DFT results

r2SCAN meta-GGA run on MoPt2-type Pt2V finished: interband ε2 (3 eV) = 26, interband ε2 (5 eV) = 7.1
r²SCAN+rVV10 run on GdFrTe2 [R-3m] finished: mean Bader charge (Fr) = 0.76 e, mean Bader charge (Gd) = 1.78 e, mean Bader charge (Te) = -1.27 e
r²SCAN+rVV10 run on PH4Br (phosphonium bromide) [P4/nmm], (101)-oriented surface finished: surface energy = 0.34 J/m²
r²SCAN+U run on MoTlCs2F6 [Fm-3m] finished: sizes of spin moments (with spin-orbit coupling, Mo) = 1.74 μB, net spin moment (with spin-orbit coupling) = 3.00 μB per formula unit